Simulation summary

Experiment gives Y2Be2FeSi2O10 (P21/c) a density of 4.4 g/cm³ (gadolinite, monoclinic, natural mineral). r²SCAN+U predicts that Y2Be2FeSi2O10 (P21/c) has a shear elastic modulus of 92.1 GPa, a Young's modulus E of 231 GPa, a Poisson's ratio of 0.26, a ρ_calc of 4.39 g/cm³, a bulk modulus B of 156 GPa and a Ranganathan–Ostoja-Starzewski anisotropy index of 0.10.
r²SCAN predicts that AlB2-type BaGa2 (P6/mmm) has a shear elastic modulus of 28.5 GPa, a Young's modulus E of 69.5 GPa, a Poisson's ratio of 0.22, a ρ_calc of 5.31 g/cm³, a bulk modulus B of 40.7 GPa and a Ranganathan–Ostoja-Starzewski anisotropy index of 0.07.
r²SCAN gives NiCu2Zn5 (I4/mmm) a shear elastic modulus of 41.4 GPa, a Young's modulus E of 113 GPa, a Poisson's ratio of 0.36, a ρ_calc of 8.51 g/cm³, a bulk modulus B of 134 GPa and a Ranganathan–Ostoja-Starzewski anisotropy index of 5.7.
r²SCAN+rVV10 predicts that Y3Cu2 (P4/mbm) has a shear elastic modulus of 26 GPa and a Young's modulus E of 70 GPa.